| formula | space group | method | result |
|---|---|---|---|
| tetragonal Ni2Pd5Cu4Au | P4/mmm, No. 123 | r²SCAN | cell volume 160.2 Å³; number of formula units Z 1; volume per atom 13.35 Å³ |
| Ca2Th2AsSe3 | I4/mmm | r²SCAN+rVV10 | unit-cell volume (Z = 2) 416.6 Å³ |
| Mg2ZnO3 | Immm | GGA-PBEsol | volume of the conventional unit cell 113.7 Å³; number of formula units Z 2; volume per atom 9.471 Å³ |
| ZnAl2O4 spinel | - | GGA-PBEsol | cell volume V (Z = 8) 529.6 Å³ |
| trigonal Mg4SnTe2 | P3m1, No. 156 | r²SCAN | volume of the conventional unit cell (Z = 1) 216.2 Å³; volume per atom 30.88 Å³ |
| MgHg3S2Se2 | R3m | HSE | conventional cell volume (hexagonal axes, 24 atoms) 645.7 Å³ |
| tetragonal Cs2VF4 | I4/mmm, No. 139 | HSE12 | cell volume V 271.6 Å³; number of formula units Z 2 |
| orthorhombic PdPt2 | Immm, No. 71 | vdW-DF2 | unit-cell volume (Z = 2) 102.9 Å³ |
| tetragonal ThPdAg | I4/mmm, No. 139 | GGA-PBE | unit cell volume (12 atoms) 267.2 Å³; volume per atom 22.27 Å³ |
| InSb3Te6 | R3m | r²SCAN+rVV10 | unit cell volume (hexagonal axes, 30 atoms) 973.2 Å³; volume per atom 32.44 Å³ |
| tetragonal Ni3IrGe2Si2 | I4mm, No. 107 | CHGNet 0.3.0 (machine-learned potential) | unit cell volume 210.3 Å³; number of atoms in the cell 16; volume per atom 13.14 Å³ |
| orthorhombic ZrPdAs | Pmmn, No. 59 | r²SCAN | unit-cell volume 517.2 Å³; number of atoms in the cell 30; volume per atom 17.24 Å³ |
| Na3As2PH18 | P-3m1 | GGA-PBE | unit cell volume 223.5 Å³; number of formula units Z 1 |
| orthorhombic Hg3In | Pmmn, No. 59 | GGA-PBE | unit cell volume 217.8 Å³; number of atoms in the cell 8 |
| tetragonal ThUPdPt5 | P4/mmm, No. 123 | r²SCAN+rVV10 | cell volume V 144.6 Å³; number of formula units Z 1 |
| CaFe2P2 | I4/mmm | GGA-PBE | unit cell volume 146.4 Å³; number of atoms in the cell 10 |
| C40 TaSi2 | P6222 | PET-MAD-S 1.6 (machine-learned potential) | unit cell volume (9 atoms) 128.0 Å³ |
| trigonal WSiGe | P3212, No. 153 | MS0 | unit cell volume (Z = 3) 126.3 Å³; volume per atom 14.04 Å³ |
| monoclinic Sc2Bi2Sb2Se9 | Cm, No. 8 | PET-OMAD-S+D3(BJ) (machine-learned potential) | unit cell volume 737.8 Å³; number of formula units Z 2; volume per atom 24.59 Å³ |
| monoclinic La4AlSiNO8 | P21/c, No. 14 | HSE | unit cell volume (60 atoms) 935.0 Å³ |
| cubic Hf2MoAu | Fm-3m, No. 225 | LDA | volume of the unit cell (16 atoms) 281.2 Å³; volume per atom 17.58 Å³ |
| tetragonal Cu2CdI4 | I-42m, No. 121 | GGA-PBEsol | volume of the conventional unit cell 441.6 Å³; number of atoms in the cell 14; volume per atom 31.54 Å³ |
| K2BC3F | Pmm2 | HSE | unit cell volume 194.9 Å³; number of atoms in the cell 14 |
| orthorhombic PbInI3 | Cmcm, No. 63 | BEEF-vdW | volume of the conventional unit cell 896.8 Å³; number of formula units Z 4; volume per atom 44.84 Å³ |